First-principles data

zinc blende LiCl, neutral Li vacancy defect (Vac_{Li}), 54 atoms per supercell / DFT-r2SCAN / mean outward shift of the defect site's first shell of neighbours 0.121 Å / largest shift of a host atom 0.121 Å
tetragonal ZnCoMn2N in P4/mmm / DFT-r2SCAN / plasma frequency 3.58 eV / rms Fermi velocity 4.13 ×10⁵ m/s / resistivity times mean free path 17.1 ×10⁻¹⁶ Ω m² / lowest plasma frequency 3.23 eV / highest plasma frequency 3.74 eV / resistivity times mean free path along best axis 15.5 ×10⁻¹⁶ Ω m²
double perovskite TaLa2LiO6, under 3 GPa / DFT-PBEsol / theoretical band gap 3.9 eV
monoclinic C17H17O5P in P2_1 / r²SCAN+rVV10 / energy above hull 202 meV/atom / cohesive energy 5.02 eV/atom / density 1.46 g/cm³
CuGa3P2Se2 in P-4m2, at 300 K / DFT-r2SCAN / frequency below which heat is carried (50%) 39 cm-1 / frequency below which heat is carried (90%) 106 cm-1
Ia-3 Lu2O3(110) on R-3 Ba2BiSbO6(11-20) / r²SCAN+rVV10 with HSE06 band edges / valence offset (film less substrate) -1.25 eV / conduction offset (film less substrate) 1.77 eV
tetragonal Cu6CaGe2 in P4/mmm / DFT-HSE06 / bulk modulus 92 GPa
monoclinic Al4YGd3O12 in Pm / DFT-r2SCAN / energy above hull 2 meV/atom / cohesive energy 6.82 eV/atom / density 6.92 g/cm³